Calculated properties

ZrHfCN (P4/mmm, tetragonal) was studied in SevenNet-0 (machine-learned potential), where its K0 equals 252 GPa.

Within PET-OMAD-S (machine-learned potential), O3-CoNaO2 (R-3m, rhombohedral) is found to have a K0 of 152 GPa.